formula & symmetry & system & method & result \\
\hline
NbTa$_{4}$Mo intermetallic & C2/m, No. 12 & - & MACE-MPA-0 (machine-learned potential) & formation energy from the elements -0.06 eV/atom \\
ClNa$_{3}$O & Pm$\bar{3}$m, No. 221 & - & DFT (r2SCAN) & electron effective mass m* 0.39 m_e \\
zirconium molybdenum tungsten oxide (ZrMoWO$_{8}$) & Cm, No. 8 & at 3 GPa & G0W0+BSE & binding energy of the lowest Q = 0 exciton 0.987 eV; lowest dipole-allowed exciton energy 3.974 eV; refractive index at 589 nm including excitonic effects 2.274 \\
HfZrCN & P4mm & Sn substituting for Zr (next to 2 C and 4 N), 1 in 12 & DFT (r2SCAN) & mean density of states in a window of roughly ±0.4 eV centred on E$_{F}$ 0.224 states/eV per atom \\